Compound	Space group	System	Method	Result
Ca$_4$(CN$_2$)N$_2$	Pnma, no. 62	-	r2SCAN+rVV10	rigidity modulus 30 GPa; elastic modulus (E) 78 GPa
Ni2GaSe2S	Cc	-	r2SCAN	root-mean-square displacement of Ni along one axis at 0 K 0.049 angstrom; root-mean-square displacement of Ga along one axis at 0 K 0.044 angstrom; root-mean-square displacement of Se along one axis at 0 K 0.041 angstrom; root-mean-square displacement of S along one axis at 0 K 0.050 angstrom
As$_2$SeS$_2$	P2$_1$/c, no. 14	antisite Se on the As sublattice (SeAs), 4e site (0.05, 0.13, 0.28)	r2SCAN+rVV10 with HSE06 band edges	zero-phonon line for hole capture in charge state 0 1.02 eV; E$_{rel}$ (h⁺ capture at q = 0) 0.62 eV; mean phonon energy of the q → q + 1 hole-capture transition with q = 0 11 meV; lower-bound estimate of the Huang–Rhys parameter S for hole trapping in charge state 0 54.6; classical barrier ΔE$_b$ for non-radiative hole capture in the 0 charge state 0.06 eV
Ta$_3$WRu$_2$	P4/mmm, no. 123	-	r2SCAN	reflectance (λ = 450 nm) 57 %; reflectance (λ = 550 nm) 58 %; reflectance (λ = 633 nm) 59 %; reflectance (λ = 650 nm) 59 %